Calculated properties

Pd$_4$NiAu (P4/mmm) was studied in r2SCAN-L, where its cell volume V equals 90.28 Å³ and its number of atoms in the cell equals 6.
Within LDA, CrCo$_3$ (Pm-3m) is found to have a cell volume V of 39.39 Å³ and a number of atoms in the cell of 4.
Within PBE+D3(BJ), Cd$_2$SbPS$_6$ (Cm) is found to have a cell volume V of 455.1 Å³ and a number of formula units Z of 2.
Hg2SnSiAs4 (Fmm2) was studied in PET-OMAD-S (machine-learned potential), where its cell volume V equals 831.5 Å³ and its number of formula units Z equals 4.
Within PBEsol, Hf$_3$Zr$_3$N$_2$ (R32) is found to have a cell volume V (hexagonal axes, 24 atoms) of 414.5 Å³.
In$_3$AlN$_3$Sb (Pmm2) was studied in BLYP, where its cell volume V (Z = 1) equals 159.8 Å³ and its volume per atom equals 19.97 Å³.
Within PBEsol, La$_3$LiAu$_2$O$_6$ (C2/m) is found to have a cell volume V (Z = 2) of 445.4 Å³.
Within SevenNet-0+D3(BJ) (machine-learned potential), CsNa$_2$TaTeSe$_3$ (Cm) (remark: doubtful: it relaxed to a cell whose proportions differ from the given one's by over 8%) is found to have a cell volume V of 497.8 Å³ and a number of formula units Z of 2.
CaSnPbCl$_6$ (P312) was studied in PBEsol, where its cell volume V equals 263.0 Å³, its number of formula units Z equals 1 and its volume per atom equals 29.22 Å³.
LiO (Fm-3m) was studied in TM, where its cell volume V (8 atoms) equals 64.03 Å³ and its volume per atom equals 8.004 Å³.
Within HSE06, Ir$_2$PdZn$_4$ (I4/mmm) is found to have a cell volume V (14 atoms) of 212.7 Å³.
Within r2SCAN+rVV10, C$_{16}$H$_{15}$N$_3$O$_6$ (P1) is found to have a cell volume V (40 atoms) of 344.0 Å³.
Within r²SCAN, ScInGaNiO$_6$ (R3) is found to have a cell volume V (hexagonal axes) of 321.8 Å³ and a number of atoms in the cell of 30.
Within PBEsol, GaAlNP (Pmc21) is found to have a cell volume V (Z = 2) of 120.4 Å³.
Within PBEsol, Hf$_2$Nb$_2$NiPd (P4mm) is found to have a cell volume V (6 atoms) of 101.7 Å³.
Within r2SCAN+rVV10, Li$_2$PtGa (F-43m) is found to have a cell volume V of 215.0 Å³ and a number of atoms in the cell of 16.